r²SCAN predicts that Ca<sub>6</sub>Rh<sub>5</sub>O<sub>15</sub> (R32, no. 155) has an electrons per atom (filled shells, Rh 4d) of 7.1, a band centre from the valence band top (filled shells, Rh 4d) of -3.52 eV, an electrons per atom (filled shells, O 2p) of 5.0 and a band centre from the valence band top (filled shells, O 2p) of -3.84 eV.